Computed values

1. CeThO4 (P-3m1): r2SCAN+rVV10 volume of the unit cell (Z = 5) 417.6 Å³
2. NbWSi4 (Amm2): r2SCAN volume of the unit cell 170.9 Å³, number of formula units Z 2
3. AgSbO2F2 (C2/c): r2SCAN+U+rVV10 volume of the unit cell (Z = 4) 303.8 Å³
4. Ag5Cu (P4/mmm): PBEsol volume of the unit cell (Z = 1) 94.64 Å³
5. RbLiAg3Cl5 (P1): HSE06 volume of the unit cell 262.7 Å³, number of formula units Z 1
6. C2H6O2N4 (P2_1/c): r2SCAN+rVV10 volume of the unit cell 218.4 Å³, number of formula units Z 2
7. Cs2RbBi2Br9 (P321): r2SCAN+rVV10 volume of the unit cell (Z = 1) 525.7 Å³
8. HfWGa (Imma): PET-MAD-S 1.6 (machine-learned potential) volume of the unit cell (12 atoms) 208.2 Å³
9. PbH4O2BrCl (Cm): PBEsol volume of the unit cell (Z = 2) 344.1 Å³, volume per atom 19.12 Å³
10. Fe2NiPtB4 (Pm): r2SCAN (remark: doubtful) volume of the unit cell 70.16 Å³, number of atoms in the cell 8, volume per atom 8.771 Å³
11. WPt3Si4 (Pm): PBE volume of the unit cell (Z = 1) 122.3 Å³, volume per atom 15.29 Å³
12. CaFeSnSb2(PO4)6 (R3): r2SCAN+U volume of the unit cell (hexagonal axes, 105 atoms) 1359 Å³
13. KCr3O8 (C2/m): r2SCAN volume of the unit cell 354.5 Å³, number of atoms in the cell 24
14. TlInAt2 (R-3m): r2SCAN+rVV10 volume of the unit cell (hexagonal axes, 12 atoms) 518.4 Å³
15. FeRh2Al3 (P4/mmm): r2SCAN volume of the unit cell 75.58 Å³, number of formula units Z 1
16. cubic CaTiO3 (Pm-3m): RPBE volume of the unit cell (Z = 1) 60.36 Å³, volume per atom 12.07 Å³
17. L21 ZrCu2Al: PBEsol volume of the unit cell 235.5 Å³, number of formula units Z 4, volume per atom 14.72 Å³
18. Zr2AuAg (P4/mmm): PBEsol volume of the unit cell (Z = 1) 76.08 Å³
19. MgGe(BO3)2 (R-3): r2SCAN volume of the unit cell (hexagonal axes) 260.7 Å³, number of atoms in the cell 30
20. Ti4CuAl3 (P4/mmm): PBEsol volume of the unit cell (8 atoms) 121.9 Å³
21. alpha-cristobalite-like carbon dioxide: CHGNet 0.3.0 (machine-learned potential) volume of the unit cell (Z = 4) 93.80 Å³, volume per atom 7.817 Å³
22. TaCoPtAl5 (Pmm2): r2SCAN+rVV10 volume of the unit cell (Z = 1) 114.5 Å³
23. TiWRu6Al4 (Pmmm): PBEsol volume of the unit cell (12 atoms) 163.5 Å³
24. La4RuCuAu2 (Pmm2): r2SCAN volume of the unit cell 209.6 Å³, number of atoms in the cell 8